{"formula": "La2Pd3PtSi4", "sg": "P-4m2", "xc": "r²SCAN", "formation energy from the elements [eV/atom]": -1.0}